{"compound": "2D heterostructure GaGeTe/MoO3", "method": "HSE06 with r2SCAN's spin-orbit shift", "remark": "unreliable, as it has next to no gap", "calculated bandgap of MoO3 [eV]": 3.04, "calculated bandgap of GaGeTe [eV]": 1.58}
{"compound": "titanite-type CaSi2O5", "space_group": "C2/c, No. 15", "system": "(100) face, top layer O, then O and CaSi2O, from the bulk band edges", "method": "HSE06", "surface ionisation energy [eV]": 7.80}
{"compound": "Y6SiP2S3", "space_group": "C2/m, No. 12", "method": "r2SCAN", "Re εr at 633 nm wavelength": 3.9, "dielectric loss factor ε″ at 633 nm wavelength": 6.2}
{"compound": "Al3In/a-SiO2 interface", "method": "r2SCAN with HSE06 band edges", "remark": "a learned potential made the glass; doubtful", "p-type SBH [eV]": 5.206}
{"compound": "Nd2BC", "space_group": "C2/m, No. 12", "method": "optB86b-vdW", "remark": "4f moments left out", "magnetization M [μ_B/atom]": 0.00}
{"compound": "rutile TiO2", "measured": "shear modulus = 115 GPa (rutile), Young's modulus = 290 GPa (rutile), Poisson's ratio = 0.28 (rutile), C11 = 271.4 GPa (rutile, single crystal, 298 K, adiabatic), C12 = 176 GPa (rutile, single crystal, 293 K), C13 = 149 GPa (rutile, single crystal, 293 K)", "method": "LDA", "G (polycrystalline average) [GPa]": 115, "isotropic Young's modulus [GPa]": 298, "Poisson's ratio (polycrystalline average)": 0.298, "elastic tensor component C11 [GPa]": 296, "elastic tensor component C12 [GPa]": 220, "elastic tensor component C13 [GPa]": 174}
{"compound": "diamond (C)", "system": "complex of a substitutional B impurity and a substitutional N impurity", "method": "HSE06", "(0/1−) thermodynamic transition level above the valence band edge [eV]": 4.79, "(0/1−) thermodynamic transition level below the conduction band edge [eV]": 0.52}
{"compound": "Ba3LaHf2O9", "space_group": "P-3m1", "method": "r2SCAN", "Hf NQCC (absolute value) [MHz]": 149, "highest Hf NQR frequency [MHz]": 32.0}
{"compound": "TiNbInC", "space_group": "P-6m2, No. 187", "method": "r2SCAN", "mean Bader basin volume V_Bader of Ti [Å3]": 10.1, "mean Bader basin volume V_Bader of Nb [Å3]": 14.6, "mean Bader basin volume V_Bader of In [Å3]": 24.1, "mean Bader basin volume V_Bader of C [Å3]": 12.5}
{"compound": "cubic BaS(100) on a cubic RbCl(100) substrate", "method": "r2SCAN+rVV10", "ideal work of separation (W_sep) [J m-2]": 0.572, "shortest interatomic distance across the interface [Å]": 3.23, "interface dipole Δ [eV]": 0.650}
{"compound": "SrCaCuAl", "space_group": "R3m, No. 160", "method": "r2SCAN+rVV10", "absorption cross section per unit volume of a small sphere in water from 400 to 700 nm [μm²/μm³]": 57, "absorption cross section per unit volume of a small sphere in water from 700 to 1350 nm [μm²/μm³]": 6.9}
{"compound": "Ba3Si4", "space_group": "P42/mnm, No. 136", "method": "r2SCAN", "vibrational contribution to the free energy at 50 K [meV/atom]": 30, "vibrational contribution to the free energy at 100 K [meV/atom]": 25, "vibrational contribution to the free energy at 200 K [meV/atom]": 3, "vibrational contribution to the free energy at 298 K [meV/atom]": -31, "vibrational contribution to the free energy at 600 K [meV/atom]": -175, "vibrational contribution to the free energy at 1000 K [meV/atom]": -425}
{"compound": "ScHf3Zr3N8", "space_group": "R-3m, No. 166", "method": "r2SCAN", "zz component of the Sc electric-field-gradient tensor in its principal axis system [×10²¹ V/m²]": 0.32, "asymmetry parameter of the electric field gradient at Sc": 0.00, "Sc NQCC (absolute value) [MHz]": 1.68, "highest Sc NQR frequency [MHz]": 0.359, "zz component of the Hf electric-field-gradient tensor in its principal axis system [×10²¹ V/m²]": -6.05, "asymmetry parameter of the electric field gradient at Hf": 0.90}
{"compound": "Y3C2", "space_group": "P-3m1, No. 164", "method": "r2SCAN+rVV10, harmonic", "r2SCAN frequency of the softest cell-doubling mode (imaginary shown as negative) [1/cm]": 18, "highest Γ-point phonon frequency without LO-TO splitting (r2SCAN) [1/cm]": 543, "min. optical phonon freq. at Γ (DFT-r2SCAN, neg. if imag.) [1/cm]": 80, "average phonon frequency (r2SCAN) [1/cm]": 260, "zero-point vibrational energy (ZPVE) from the r2SCAN meta-GGA [meV/atom]": 48.4, "band-edge frequency ratio f_upper/f_lower of the first phononic bandgap calculated with r2SCAN (1 if no gap exists)": 1.32}
{"compound": "Na2Tl3AgCl6", "space_group": "C2/m, No. 12", "method": "r2SCAN+rVV10", "conduction-band effective mass [m_e]": 0.57}
{"compound": "Sr3Al2Sn3", "space_group": "Cmcm, No. 63", "method": "r2SCAN", "Re εr at 633 nm wavelength": 12, "dielectric loss factor ε″ at 633 nm wavelength": 18}